{"compound": "LiSe₃TlU", "space_group": "Cmcm", "method": "r2SCAN+rVV10 shifted to the HSE06 gap", "calculated offset of the absorption onset above the band gap [eV]": 0.14, "optical absorption coefficient for vertical transitions at a wavelength of 589 nm [per μm]": 0.00, "ideal solar cell efficiency for a 0.5 μm thick absorber with direct absorption only [%]": 15.0}
{"compound": "CaCu₂S₂", "space_group": "P3̄m1", "method": "r2SCAN shifted to the HSE06 gap", "calculated offset of the absorption onset above the band gap [eV]": 0.09, "absorption threshold for vertical transitions at α = 10 μm⁻¹ [eV]": 3.45, "optical absorption coefficient for vertical transitions at a wavelength of 589 nm [per μm]": 0.00, "ideal solar cell efficiency for a 0.5 μm thick absorber with direct absorption only [%]": 11.9}
{"compound": "Cl₆MgTlV", "space_group": "C2/c", "method": "r2SCAN+U+rVV10 shifted to the HSE06 gap", "calculated offset of the absorption onset above the band gap [eV]": 0.24, "absorption threshold for vertical transitions at α = 10 μm⁻¹ [eV]": 4.55, "optical absorption coefficient for vertical transitions at a wavelength of 589 nm [per μm]": 0.00, "ideal solar cell efficiency for a 0.5 μm thick absorber with direct absorption only [%]": 5.2}
{"compound": "AcO₃Tl", "space_group": "P2₁/m", "method": "r2SCAN shifted to the HSE06 gap", "calculated offset of the absorption onset above the band gap [eV]": 0.44, "absorption threshold for vertical transitions at α = 10 μm⁻¹ [eV]": 3.41, "optical absorption coefficient for vertical transitions at a wavelength of 589 nm [per μm]": 0.00, "ideal solar cell efficiency for a 0.5 μm thick absorber with direct absorption only [%]": 5.4}
{"compound": "Ag₃AlS₃", "space_group": "P2₁/c", "method": "r2SCAN shifted to the HSE06 gap", "calculated offset of the absorption onset above the band gap [eV]": 0.48, "absorption threshold for vertical transitions at α = 10 μm⁻¹ [eV]": 3.04, "optical absorption coefficient for vertical transitions at a wavelength of 589 nm [per μm]": 1.7, "ideal solar cell efficiency for a 0.5 μm thick absorber with direct absorption only [%]": 17.0}
{"compound": "CoNbO₆Ra₂", "space_group": "I4/mmm", "method": "r2SCAN+U shifted to the HSE06 gap", "calculated offset of the absorption onset above the band gap [eV]": 0.06, "absorption threshold for vertical transitions at α = 10 μm⁻¹ [eV]": 2.83, "optical absorption coefficient for vertical transitions at a wavelength of 589 nm [per μm]": 0.00, "ideal solar cell efficiency for a 0.5 μm thick absorber with direct absorption only [%]": 11.7}
{"compound": "HfLi₂Pb₃S₆", "space_group": "C2/m", "method": "r2SCAN shifted to the HSE06 gap + SOC", "calculated offset of the absorption onset above the band gap [eV]": 0.51, "absorption threshold for vertical transitions at α = 10 μm⁻¹ [eV]": 2.66, "optical absorption coefficient for vertical transitions at a wavelength of 589 nm [per μm]": 0.96, "ideal solar cell efficiency for a 0.5 μm thick absorber with direct absorption only [%]": 16.4}
{"compound": "CuInS2", "space_group": "Pnma", "method": "r2SCAN shifted to the HSE06 gap", "calculated offset of the absorption onset above the band gap [eV]": 0.14, "absorption threshold for vertical transitions at α = 10 μm⁻¹ [eV]": 2.14, "optical absorption coefficient for vertical transitions at a wavelength of 589 nm [per μm]": 9.0, "ideal solar cell efficiency for a 0.5 μm thick absorber with direct absorption only [%]": 29.4}
{"compound": "Li₃PuS₄", "space_group": "P2/c", "method": "r2SCAN shifted to the HSE06 gap", "calculated offset of the absorption onset above the band gap [eV]": 0.09}
{"compound": "IO₆RbRh", "space_group": "P312", "method": "r2SCAN shifted to the HSE06 gap", "calculated offset of the absorption onset above the band gap [eV]": 0.05, "absorption threshold for vertical transitions at α = 10 μm⁻¹ [eV]": 2.13, "optical absorption coefficient for vertical transitions at a wavelength of 589 nm [per μm]": 7.0, "ideal solar cell efficiency for a 0.5 μm thick absorber with direct absorption only [%]": 21.2}
{"compound": "Dy₂SbTe₆Tl₃", "space_group": "C2/m", "method": "r2SCAN+rVV10 shifted to the HSE06 gap", "remark": "4f levels left out", "calculated offset of the absorption onset above the band gap [eV]": 0.88, "absorption threshold for vertical transitions at α = 10 μm⁻¹ [eV]": 1.91, "optical absorption coefficient for vertical transitions at a wavelength of 589 nm [per μm]": 23, "ideal solar cell efficiency for a 0.5 μm thick absorber with direct absorption only [%]": 9.9}
{"compound": "C₄H₁₄MnN₈O₆", "space_group": "P1̄", "method": "r2SCAN+rVV10 shifted to the HSE06 gap", "calculated offset of the absorption onset above the band gap [eV]": 0.04, "absorption threshold for vertical transitions at α = 10 μm⁻¹ [eV]": 3.72, "optical absorption coefficient for vertical transitions at a wavelength of 589 nm [per μm]": 0.00, "ideal solar cell efficiency for a 0.5 μm thick absorber with direct absorption only [%]": 9.9}
{"compound": "Sr3CaBi2O9", "space_group": "P-1", "method": "r2SCAN shifted to the HSE06 gap", "calculated offset of the absorption onset above the band gap [eV]": 0.35, "absorption threshold for vertical transitions at α = 10 μm⁻¹ [eV]": 3.05, "optical absorption coefficient for vertical transitions at a wavelength of 589 nm [per μm]": 0.00, "ideal solar cell efficiency for a 0.5 μm thick absorber with direct absorption only [%]": 9.8}
{"compound": "CaMnSn", "space_group": "P4/nmm", "method": "r2SCAN shifted to the HSE06 gap", "calculated offset of the absorption onset above the band gap [eV]": 0.09, "absorption threshold for vertical transitions at α = 10 μm⁻¹ [eV]": 1.23, "optical absorption coefficient for vertical transitions at a wavelength of 589 nm [per μm]": 47, "ideal solar cell efficiency for a 0.5 μm thick absorber with direct absorption only [%]": 13.0}
{"compound": "PmPr₂S₆Tl₃", "space_group": "C2/m", "method": "r2SCAN+rVV10 shifted to the HSE06 gap", "remark": "4f levels left out", "calculated offset of the absorption onset above the band gap [eV]": 0.80, "absorption threshold for vertical transitions at α = 10 μm⁻¹ [eV]": 3.78, "optical absorption coefficient for vertical transitions at a wavelength of 589 nm [per μm]": 0.00, "ideal solar cell efficiency for a 0.5 μm thick absorber with direct absorption only [%]": 3.5}
{"compound": "Ba₃P₄", "space_group": "Fdd2", "method": "r2SCAN+rVV10 shifted to the HSE06 gap", "calculated offset of the absorption onset above the band gap [eV]": 0.36, "absorption threshold for vertical transitions at α = 10 μm⁻¹ [eV]": 1.97, "optical absorption coefficient for vertical transitions at a wavelength of 589 nm [per μm]": 10, "ideal solar cell efficiency for a 0.5 μm thick absorber with direct absorption only [%]": 23.5}
{"compound": "YAgSnS3", "space_group": "P21/m", "method": "r2SCAN shifted to the HSE06 gap", "calculated offset of the absorption onset above the band gap [eV]": 0.11, "absorption threshold for vertical transitions at α = 10 μm⁻¹ [eV]": 2.71, "optical absorption coefficient for vertical transitions at a wavelength of 589 nm [per μm]": 6.2, "ideal solar cell efficiency for a 0.5 μm thick absorber with direct absorption only [%]": 22.4}
{"compound": "RbLaSiTe4", "space_group": "P21/m", "method": "r2SCAN+rVV10 shifted to the HSE06 gap", "calculated offset of the absorption onset above the band gap [eV]": 0.47, "absorption threshold for vertical transitions at α = 10 μm⁻¹ [eV]": 2.77, "optical absorption coefficient for vertical transitions at a wavelength of 589 nm [per μm]": 1.1, "ideal solar cell efficiency for a 0.5 μm thick absorber with direct absorption only [%]": 16.7}
{"compound": "Rb2NaAlAs2", "space_group": "Ibam", "method": "r2SCAN+rVV10 shifted to the HSE06 gap", "calculated offset of the absorption onset above the band gap [eV]": 0.29, "absorption threshold for vertical transitions at α = 10 μm⁻¹ [eV]": 2.71, "optical absorption coefficient for vertical transitions at a wavelength of 589 nm [per μm]": 0.80, "ideal solar cell efficiency for a 0.5 μm thick absorber with direct absorption only [%]": 16.7}
{"compound": "Ag2GeO2F2", "space_group": "C2/m", "method": "r2SCAN shifted to the HSE06 gap", "calculated offset of the absorption onset above the band gap [eV]": 0.64, "absorption threshold for vertical transitions at α = 10 μm⁻¹ [eV]": 4.19, "optical absorption coefficient for vertical transitions at a wavelength of 589 nm [per μm]": 0.00, "ideal solar cell efficiency for a 0.5 μm thick absorber with direct absorption only [%]": 6.4}
{"compound": "MoSe₄Te₂W₂", "space_group": "P3m1", "method": "r2SCAN+rVV10 shifted to the HSE06 gap", "calculated offset of the absorption onset above the band gap [eV]": 0.50, "absorption threshold for vertical transitions at α = 10 μm⁻¹ [eV]": 1.73, "optical absorption coefficient for vertical transitions at a wavelength of 589 nm [per μm]": 23, "ideal solar cell efficiency for a 0.5 μm thick absorber with direct absorption only [%]": 19.4}
{"compound": "CeNa₂SbSe₄", "space_group": "P2/m", "method": "r2SCAN+rVV10 shifted to the HSE06 gap", "calculated offset of the absorption onset above the band gap [eV]": 0.73, "absorption threshold for vertical transitions at α = 10 μm⁻¹ [eV]": 3.68, "optical absorption coefficient for vertical transitions at a wavelength of 589 nm [per μm]": 0.48, "ideal solar cell efficiency for a 0.5 μm thick absorber with direct absorption only [%]": 9.0}
{"compound": "yttrium(III) telluride", "space_group": "P1̄", "method": "r2SCAN shifted to the HSE06 gap + SOC", "calculated offset of the absorption onset above the band gap [eV]": 0.83, "absorption threshold for vertical transitions at α = 10 μm⁻¹ [eV]": 2.28, "optical absorption coefficient for vertical transitions at a wavelength of 589 nm [per μm]": 5.8, "ideal solar cell efficiency for a 0.5 μm thick absorber with direct absorption only [%]": 12.5}
{"compound": "CaCrLaMoO₆", "space_group": "Pc", "method": "r2SCAN+U shifted to the HSE06 gap", "calculated offset of the absorption onset above the band gap [eV]": 0.18, "absorption threshold for vertical transitions at α = 10 μm⁻¹ [eV]": 1.95, "optical absorption coefficient for vertical transitions at a wavelength of 589 nm [per μm]": 10, "ideal solar cell efficiency for a 0.5 μm thick absorber with direct absorption only [%]": 18.1}